{"compound": "Al2 In1 N1 P2(11-20) surface", "space_group": "No. 156", "system": "3.7 Å thick", "method": "HSEsol", "surface ionization energy [eV]": 6.28}
{"compound": "Ge1 O4 Si1(010) surface", "space_group": "No. 65", "system": "6.2 Å thick", "method": "GGA-PBEsol", "surface ionization energy [eV]": 8.01}
{"compound": "Al1 As1 B2 P2(11-20) surface", "space_group": "No. 156", "system": "8.7 Å thick", "method": "PBE+D3(BJ)", "surface ionization energy [eV]": 5.13}
{"compound": "Ge1 Sn1 Te2(010) surface", "space_group": "No. 8", "system": "4.3 Å thick", "method": "GGA-PBE", "surface ionization energy [eV]": 4.58}
{"compound": "Sn1 Te2 Zn1", "system": "two-dimensional structure, bilayer, parallel stacking, Te over Zn", "method": "PBEsol+D3(BJ)", "remark": "doubtful", "ionization potential [eV]": 5.69}
{"compound": "ZrSiO4 (zirconium silicate)", "space_group": "No. 141", "system": "(110) surface, 7.0 Å thick", "method": "PBE0@PBE", "surface ionization energy [eV]": 9.41}
{"compound": "Bi1 Sb3 Se3 Te3", "system": "two-dimensional structure", "method": "GGA-PBE", "remark": "doubtful", "ionization potential [eV]": 5.51}
{"compound": "ZrS2", "system": "sheet, two layers, turned 180°, S over S", "method": "optB88-vdW", "ionization potential [eV]": 6.84}
{"compound": "MgSiO3", "space_group": "C2/m", "system": "(100) surface, 6.3 Å film", "method": "GGA-PBE", "surface ionization energy [eV]": 7.71}
{"compound": "Ga2 Ge1 O7 Si1(010) surface", "space_group": "No. 8", "system": "8.1 Å thick", "method": "GGA-PBE", "surface ionization energy [eV]": 7.35}
{"compound": "Cl1 Mg2 P1(11-20) surface", "space_group": "No. 187", "system": "4.5 Å thick", "method": "PBE0@PBE", "surface ionization energy [eV]": 6.20}
{"compound": "HgZnSSe", "space_group": "R3m", "system": "(11-20) surface, 16.3 Å film", "method": "HSE", "surface ionization energy [eV]": 6.19}